Calculated properties

r2SCAN+rVV10 predicts that tetragonal HfO$_{2}$(001) covered by TbZn(100) has a shortest film–substrate distance of 2.33 Å and a dipole-induced potential shift at the interface of -1.09 eV.

r2SCAN+rVV10 predicts that P63/m LaBr3(10-10) on Fd-3m Si(111) has a shortest film–substrate distance of 2.46 Å.

r2SCAN+rVV10 predicts that I41md TaAs(001) on I4/m Nb21S8(100) has a shortest film–substrate distance of 2.50 Å.

r2SCAN+rVV10 predicts that ZnSiO$_{3}$(100) covered by HfB$_{12}$(111) has a shortest film–substrate distance of 1.41 Å.

r2SCAN+rVV10 predicts that Cu$_{2}$CdGeSe$_{4}$(001) covered by MnAs(10-10) has a shortest film–substrate distance of 2.38 Å and a dipole-induced potential shift at the interface of 0.01 eV.

r2SCAN+rVV10 predicts that SrTiO$_{3}$(100) covered by TaN(10-10) [P-6m2] has a shortest film–substrate distance of 1.90 Å and a dipole-induced potential shift at the interface of 1.44 eV.

r2SCAN+rVV10 gives Pm-3m TmAu(111) on R-3m Bi2GeTe4(0001) a shortest film–substrate distance of 2.99 Å.

r2SCAN+rVV10 gives hexagonal CdSe(10-10) covered by ScB$_{2}$(0001) a shortest film–substrate distance of 2.70 Å and a dipole-induced potential shift at the interface of -0.329 eV.